crystal & space group & theory & reflectivity for light of wavelength 450 nm [%] & reflectivity for light of wavelength 550 nm [%] & reflectivity for light of wavelength 633 nm [%] & reflectivity for light of wavelength 650 nm [%] \\
\hline
tetragonal Mg2 Pd3 Ti1 & No. 123 & r2SCAN & 45 & 58 & 57 & 57 \\
orthorhombic Ca2 Ge4 Sr1 & No. 71 & r2SCAN & 44 & 36 & 32 & 30 \\
orthorhombic Au2 Pt1 Zn2 & No. 65 & r2SCAN & 51 & 60 & 67 & 68 \\
tetragonal Ag2 As2 Sr1 & No. 129 & r2SCAN & 36 & 34 & 32 & 35 \\
La3AgAl3 & C2/m & r2SCAN & 59 & 59 & 59 & 59 \\
monoclinic La2 P4 Sc1 Y1 & No. 10 & r2SCAN & 36 & 34 & 35 & 36 \\
tetragonal Ge1 Mg2 P2 Rh5 & No. 127 & r2SCAN & 46 & 49 & 53 & 53 \\
tetragonal Sb1 Se3 Y4 & No. 139 & r2SCAN+rVV10 & 19 & 11 & 28 & 38 \\
Ta3Nb4W4 & C2/m & r2SCAN & 53 & 55 & 57 & 57 \\
orthorhombic Au4 Ca3 Sn4 & No. 71 & r2SCAN & 55 & 55 & 58 & 59 \\
Li4Ca5Pt4 & I4/m & r2SCAN & 40 & 48 & 55 & 56 \\
Co6AlSi & P4/mmm & r2SCAN & 48 & 67 & 64 & 63 \\